DFT results

According to DFT-r2SCAN, MgFe₂Pd₈ (C2/m) has an elastic constant (C46) of 3.8 GPa.
At the DFT-r2SCAN level, La₃Mg₄Pt₄ (Immm) shows an elastic constant (C11) of 117 GPa, an elastic constant (C12) of 72.5 GPa, an elastic constant (C13) of 66.4 GPa, an elastic constant (C22) of 106 GPa, an elastic constant (C23) of 49.3 GPa and an elastic constant (C33) of 99.5 GPa.
At the DFT-r2SCAN level, Ta₃VRu (C2/m) shows an elastic constant (C46) of -2.0 GPa.
According to DFT-r2SCAN, Cu₂GaAlSe₂S₂ (C2) has an elastic constant (C11) of 134 GPa, an elastic constant (C12) of 64.9 GPa, an elastic constant (C13) of 36.1 GPa, an elastic constant (C22) of 109 GPa, an elastic constant (C23) of 63.7 GPa and an elastic constant (C33) of 133 GPa.